klockmannite CuSe (P63/mmc) | r2SCAN + spin-orbit coupling (remark: The undoped crystal's own electrons and holes change the coefficient by 10 μV/K or more up to 10²¹ per cm³ at 300 K, up to 10²¹ at 600 K and up to 10²¹ at 900 K, and the second set's often at heavier doping and lower temperature too. Those values hang on the overlap, and on giving electrons and holes the same relaxation time. r2SCAN can close a real gap) | thermopower S (undoped, a direction, 300 K) 8 μV K⁻¹ | thermopower S (undoped, a direction, 600 K) 16 μV K⁻¹ | thermopower S (undoped, a direction, 900 K) 24 μV K⁻¹ | Seebeck coefficient S_c of the undoped material at 300 K 11 μV K⁻¹ | Seebeck coefficient S_c of the undoped material at 600 K 22 μV K⁻¹ | Seebeck coefficient S_c of the undoped material at 900 K 37 μV K⁻¹
O1-NiO2 (P-3m1, No. 164) | r2SCAN+U + spin-orbit coupling (remark: The undoped crystal's own electrons and holes change the coefficient by 10 μV/K or more up to 10¹⁸ per cm³ at 900 K, and the second set's often at heavier doping and lower temperature too. Those values hang on the gap, and on giving electrons and holes the same relaxation time. HSE06 gives these bands a gap of 2.49 eV) | undoped Seebeck coefficient at 900 K -403 μV K⁻¹
NiTiGe (Pnma, No. 62) | HSE06 + spin-orbit coupling | undoped Seebeck coefficient at 300 K -33 μV K⁻¹ | undoped Seebeck coefficient at 600 K -24 μV K⁻¹ | undoped Seebeck coefficient at 900 K -22 μV K⁻¹
InCl (Cmcm) | HSE06 + spin-orbit coupling | undoped Seebeck coefficient at 900 K -67 μV K⁻¹